Simulation summary

| Compound | Space group | System | Theory | Remark | Result |
|---|---|---|---|---|---|
| YTlS2 | R-3m | CB electrons | r2SCAN+SOC | - | max. power factor/τ (T = 300 K) 15 ×10¹⁰ W/(m K² s); max. power factor/τ (T = 600 K) 41 ×10¹⁰ W/(m K² s); max. power factor/τ (T = 900 K) 72 ×10¹⁰ W/(m K² s) |
| Li2O | Pnma | holes | HSE06+SOC | - | max. power factor/τ (T = 300 K) 21 ×10¹⁰ W/(m K² s); max. power factor/τ (T = 600 K) 48 ×10¹⁰ W/(m K² s); max. power factor/τ (T = 900 K) 67 ×10¹⁰ W/(m K² s) |
| WZn2SrN4 | I-42m | CB electrons | r2SCAN+SOC | - | max. power factor/τ (T = 300 K) 5.7 ×10¹⁰ W/(m K² s); max. power factor/τ (T = 600 K) 19 ×10¹⁰ W/(m K² s); max. power factor/τ (T = 900 K) 36 ×10¹⁰ W/(m K² s) |
| AgCu3In4Te8 | P1 | electrons | HSE06+SOC | - | max. power factor/τ (T = 300 K) 3.5 ×10¹⁰ W/(m K² s); max. power factor/τ (T = 600 K) 12 ×10¹⁰ W/(m K² s); max. power factor/τ (T = 900 K) 23 ×10¹⁰ W/(m K² s) |
| PbPtF6 | R-3m | electrons | HSE06+SOC | - | max. power factor/τ (T = 300 K) 3.6 ×10¹⁰ W/(m K² s); max. power factor/τ (T = 600 K) 14 ×10¹⁰ W/(m K² s); max. power factor/τ (T = 900 K) 30 ×10¹⁰ W/(m K² s) |
| orthorhombic Sr2Si | Pnma | holes | r2SCAN+SOC | The undoped crystal's own electrons and holes change the coefficient by 10 μV/K or more up to 10¹⁸ per cm³ at 600 K and up to 10¹⁹ at 900 K, and the second set's often at heavier doping and lower temperature too. Those values, of which some even have their sign reversed, hang on the gap, and on giving electrons and holes the same relaxation time. r2SCAN usually makes a gap too narrow | max. power factor/τ (T = 300 K) 11 ×10¹⁰ W/(m K² s); max. power factor/τ (T = 600 K) 20 ×10¹⁰ W/(m K² s); max. power factor/τ (T = 900 K) 27 ×10¹⁰ W/(m K² s) |
| Bi2Pd2HfMg | I-42d | holes | HSE06+SOC | - | maximum PF/τ at 300 K with a Seebeck coefficient of at least 100 μV/K in magnitude 3.3 ×10¹⁰ W/(m K² s); maximum PF/τ at 600 K with a Seebeck coefficient of at least 100 μV/K in magnitude 11 ×10¹⁰ W/(m K² s); maximum PF/τ at 900 K with a Seebeck coefficient of at least 100 μV/K in magnitude 21 ×10¹⁰ W/(m K² s) |
| tetragonal KSbF6 | P4_2/mcm | holes | r2SCAN+SOC | The holes are so heavy that they may hop rather than move in bands, which the calculation assumes | max. power factor/τ (T = 300 K) 8.3 ×10¹⁰ W/(m K² s); max. power factor/τ (T = 600 K) 7.8 ×10¹⁰ W/(m K² s); max. power factor/τ (T = 900 K) 7.5 ×10¹⁰ W/(m K² s) |
| InScSe2 | R-3m | CB electrons | HSE06+SOC | - | maximum PF/τ at 300 K with a Seebeck coefficient of at least 100 μV/K in magnitude 12 ×10¹⁰ W/(m K² s) |
| Al2SbAs | I-42d | electrons | HSE06+SOC | - | max. power factor/τ (T = 300 K) 9.4 ×10¹⁰ W/(m K² s); max. power factor/τ (T = 600 K) 27 ×10¹⁰ W/(m K² s); max. power factor/τ (T = 900 K) 57 ×10¹⁰ W/(m K² s) |
| ZnSrBaP2 | Cmc2_1 | holes | r2SCAN+SOC | The undoped crystal's own electrons and holes change the coefficient by 10 μV/K or more up to 10¹⁸ per cm³ at 900 K, and the second set's often at heavier doping and lower temperature too. Those values hang on the gap, and on giving electrons and holes the same relaxation time. r2SCAN usually makes a gap too narrow. HSE06 gives these bands a gap of 1.28 eV | maximum PF/τ at 300 K with a Seebeck coefficient of at least 100 μV/K in magnitude 4.2 ×10¹⁰ W/(m K² s) |
| ZnIn2SnAs4 | I-42m | holes | r2SCAN+SOC | The undoped crystal's own electrons and holes change the coefficient by 10 μV/K or more up to 10¹⁸ per cm³ at 300 K, up to 10¹⁹ at 600 K and up to 10¹⁹ at 900 K, and the second set's often at heavier doping and lower temperature too. Those values, of which some even have their sign reversed, hang on the gap, and on giving electrons and holes the same relaxation time. r2SCAN usually makes a gap too narrow. HSE06 gives these bands a gap of 0.49 eV | max. power factor/τ (T = 300 K) 8.2 ×10¹⁰ W/(m K² s); max. power factor/τ (T = 600 K) 29 ×10¹⁰ W/(m K² s); max. power factor/τ (T = 900 K) 56 ×10¹⁰ W/(m K² s) |